{"formula": "LiCu2SbS4", "sg": "I-42m", "xc": "r2SCAN", "theoretical E_gap [eV]": 0.4}
{"formula": "Cu(111)–diamond-type C(111) interface", "observed": "Cu on C (diamond): work of adhesion 0.23 J/m² (liquid metal, contact angle)", "xc": "r2SCAN+rVV10", "remark": "this method failed its lab check", "ideal work of separation [J m⁻²]": 1.37, "min(W_sep, 2γ_metal) [J m⁻²]": 1.37, "contact angle (CA) [°]": 105}
{"formula": "Mg2AgAuGa", "sg": "P21/m", "xc": "r2SCAN", "interband part of Im ε(ω) at a photon energy of 0.5 eV": 110, "interband part of Im ε(ω) at a photon energy of 0.75 eV": 67, "interband part of Im ε(ω) at a photon energy of 1 eV": 48, "interband part of Im ε(ω) at a photon energy of 1.25 eV": 33, "interband part of Im ε(ω) at a photon energy of 1.5 eV": 25, "interband part of Im ε(ω) at a photon energy of 2 eV": 15}
{"formula": "ZrSiO4(100) [I41/amd]/Te(10-10) [P3121]", "xc": "r2SCAN+rVV10", "ideal work of separation [J m⁻²]": 0.379, "shortest film–substrate distance [Å]": 3.08, "interfacial dipole energy [eV]": 0.803}
{"formula": "tetragonal barium molybdate", "case": "+1.5% (001) biaxial strain, out-of-plane dimension fixed", "xc": "PBEsol", "lowest zone-centre optic mode frequency (negative when imaginary) [cm⁻¹]": 76.80, "direction-averaged optical dielectric constant": 3.590, "orientationally averaged refractive index in the long-wavelength limit": 1.895, "birefringence Δn (ne − no)": -0.006}
{"formula": "Sc3S2", "sg": "R-3m", "xc": "r2SCAN", "bare Drude plasma energy [eV]": 2.66, "unscreened plasma energy (minimum over polarisation directions) [eV]": 2.58, "energy of the lowest plasmon mode [eV]": 12.42, "plasmonic FOM (−Re ε/Im ε) at 633 nm": 0.61, "solar-weighted absorptance of an optically thick sample [%]": 45, "visible light transmission (VLT) through a 10 nm film [%]": 49}
{"formula": "Sr2Rh4SnBi3", "sg": "P-4m2", "xc": "r2SCAN", "magnetic moment per atom [μB/atom]": 0.1}
{"formula": "Ag3SiF7", "sg": "Cm", "xc": "r2SCAN", "average electron effective mass [m₀]": 0.62}
{"formula": "EuHfO3Cl", "sg": "C2/m", "case": "151Eu Mössbauer spectrum", "xc": "r2SCAN", "chemical isomer shift of europium with respect to EuF3 [mm/s]": 0.8}
{"formula": "KPu2O7", "sg": "Cmmm", "xc": "r2SCAN", "magnetic moment per atom [μB/atom]": 0.3}
{"formula": "TcClF3", "sg": "I4mm", "xc": "r2SCAN+rVV10", "crystal density [g/cc]": 3.60, "energy relative to the most stable decomposition products [meV per atom]": 117, "cohesive energy [eV/atom]": 4.06}
{"formula": "La2SeO5", "sg": "Aem2", "xc": "SevenNet-l3i5+D3(BJ) (machine-learned potential)", "average volume per atom [A^3/atom]": 17}
{"formula": "C16H16HgN2O8S2", "sg": "P-1", "xc": "r2SCAN+rVV10", "mean Bader effective charge QB of N [e]": 0.88, "mean Bader effective charge QB of H [e]": 0.10, "mean Bader effective charge QB of Hg [e]": 0.90, "mean Bader effective charge QB of C [e]": 0.07, "mean Bader effective charge QB of O [e]": -0.73, "mean Bader effective charge QB of S [e]": 0.22}
{"formula": "TiNiSi-type LaPdSn", "xc": "r2SCAN", "incompressibility [GPa]": 81}
{"formula": "YInGe", "sg": "Cmcm", "xc": "HSE06", "theoretical E_gap [eV]": 0.0}
{"formula": "Zr2V3Si4", "sg": "P21/c", "xc": "r2SCAN", "shortest Si–Si distance [Å]": 2.40, "minimum vanadium–silicon bond distance d_min [Å]": 2.41, "minimum zirconium–silicon bond distance d_min [Å]": 2.69}